DFT results

crystal	space group	system	theory	remark	E$_{form}$ [eV per atom]	measured
LaTiVO6	P-1	no spin	DFT-r2SCAN	-	-3.27	-
orthorhombic Ge$_{2}$MoTaZr$_{2}$	#26	-	DFT-PBEsol	-	-0.71	-
tetragonal CsNi$_{2}$Te$_{2}$	#139	-	DFT-r2SCAN	-	-0.46	-
orthorhombic Ge$_{2}$STe	#26	-	MACE-MPA-0 (machine-learned potential)	doubtful: it relaxed to a cell whose proportions differ from the given one's by over 8%	-0.10	-
tetragonal CeGdI$_{2}$O$_{2}$	#99	-	r2SCAN+rVV10	-	-2.99	-
monoclinic diindium pentatelluride	#12	-	MS0	doubtful: it includes the strain energy of another functional's geometry	-0.23	In2Te5 (phase not stated): formation enthalpy -175.3 kJ/mol, or -0.2596 eV/atom (298.15 K)
hexagonal Be$_{3}$MgO$_{4}$	#186	-	mBEEF	-	-2.91	-
Co4Ag2AlSn	P4/mmm	1 + 1 superlattice	DFT-HSE06	doubtful: it includes the strain energy of another functional's geometry	0.14	-